Computed values

Pt$_{5}$InSi (P4/mmm) was studied in AM05, where its V/N equals 15.6 Å³/atom.
Within r²SCAN, HfTaNiSi$_{2}$ (C2/m) is found to have an electronic DOS at the Fermi energy of 0.44 per eV per atom.
Ca7NbSi2N9 (P-1) was studied in r²SCAN, where its calculated energy band gap equals 1.57 eV.
C$_{6}$H$_{18}$AsCl$_{2}$NSi$_{2}$ (P$\bar{1}$) was studied in r2SCAN+rVV10, where its 2p orbital population per N atom (occupied states) equals 4.4, its VBM-referenced center of mass of the occupied N 2p partial DOS equals -3.20 eV, its 1s orbital population per H atom (occupied states) equals 0.7, its VBM-referenced center of mass of the occupied H 1s partial DOS equals -5.03 eV, its 3p orbital population per Si atom (occupied states) equals 1.7 and its VBM-referenced center of mass of the occupied Si 3p partial DOS equals -3.88 eV.
Experimentally, CaCl2 (hydrophilite, Pnnm) has a refractive index of 1.605 (at 589 nm). SrI2-type CaCl$_{2}$ was studied in r2SCAN shifted to the HSE06 gap, where its zero-frequency electronic refractive index equals 1.72, its electronic dielectric constant equals 2.97, its n(589 nm) equals 1.75, its long-wavelength refractive-index anisotropy equals 0.005, its optical birefringence at 589 nm equals 0.005 and its Abbe number (ν$_{d}$) equals 47.
Within r2SCAN+rVV10, a random substitutional alloy of Bi$_{1.429}$Sb$_{2.571}$GeTe$_{7}$ (P$\bar{3}$m1) is found to have a mixing enthalpy of 0.7 meV atom⁻¹, an alloy interaction parameter of 0.009 eV per shared site, a density of 6.74 g/cm^3 and a unit-cell volume increase over the Vegard value of 0.3 %.
Within r²SCAN, delafossite CuInO$_{2}$ (R$\bar{3}$m) is found to have a modulus of rigidity (G) of 39.5 GPa, a tensile modulus of 108 GPa, a Poisson ratio of 0.37, a density of 6.39 g/cm^3, an inverse volume compressibility of 133 GPa and an A^U of 2.4.
Within dielectric-dependent PBE0, a film of a-B$_{0.8}$P$_{0.2}$O$_{1.7}$ on 1L WS$_{2}$ (remark: a learned potential made the glass; this method failed its lab check) is found to have a calculated forbidden gap width of the dielectric of 9.999 eV.
Within optPBE-vdW, the neutral V$_\text{Cu}$ defect in Ag$_{4}$CuIn (P4/mmm) (supercell size: 24 atoms) is found to have a near-Fermi-level density of states (DOS, window half-width ≈ 0.4 eV) of 0.317 states/eV per atom.
Within r2SCAN+D3(BJ), NbS$_{2}$ (P6$_{3}$/mmc) (in the unit cell of NbSe$_{2}$) is found to have a near-Fermi-level density of states (DOS, window half-width ≈ 0.4 eV) of 0.641 states/eV per atom.
Within r2SCAN+rVV10, C$_{7}$H$_{10}$FO$_{7}$PS (P$\bar{1}$) is found to have an energy above hull (E$_{hull}$) of 188 meV atom⁻¹, an E$_{coh}$ per atom of 4.67 eV/atom and a density of 1.87 g/cm^3.
Within the Bethe-Salpeter equation for an X-ray absorption spectrum (on r2SCAN's bands), NaH$_{3}$Se$_{2}$O$_{6}$ (P2$_{1}$/c) (remark: at one of O's 3 sites) is found to have a X-ray absorption cross section at the first maximum of the oxygen K edge from the Bethe–Salpeter equation of 2.98 Mb.
Within r²SCAN, LaPt$_{3}$Au$_{2}$ (P6/mmm) is found to have a free-carrier plasma energy without interband screening of 4.35 eV, a minimum unscreened ħω_p over polarizations of 3.83 eV, a lowest plasmon frequency of 9.16 eV, a localised surface plasmon Q factor (−ε$_{1}$/ε$_{2}$) for 633 nm light of 0.14, a solar-weighted absorptance of an optically thick sample of 40 % and a fraction of daylight transmitted by a 10-nm-thick film of 24 %.
The F$_\text{O}$–Mg$_\text{Ti}$ complex in anatase TiO$_{2}$ (I4$_{1}$/amd) was studied in r²SCAN, where its association energy (> 0 is attractive) for (F$_\text{O}$–Mg$_\text{Ti}$)′ formed from F$_\text{O}^{•}$ + Mg$_\text{Ti}$′′ equals 0.48 eV.
Within r2SCAN+rVV10, K3LaNd2Te6 (C2/m) (remark: 4f levels left out) is found to have an energy above hull (E$_{hull}$) of 0.0 meV atom⁻¹, a density of 4.85 g/cm^3 and an energy of formation including the spin-orbit interaction of -1.685 eV/atom.
Sr$_{2}$VN$_{3}$ (Cmcm) was studied in r2SCAN shifted to the HSE06 gap, where its calculated absorption onset relative to the band gap equals 0.12 eV, its direct absorption edge (α = 10 μm⁻¹) equals 2.74 eV, its α at 589 nm (direct transitions only) equals 9.4 per μm and its theoretical maximum power conversion efficiency of a 0.5 μm thick solar cell from direct absorption equals 22.4 %.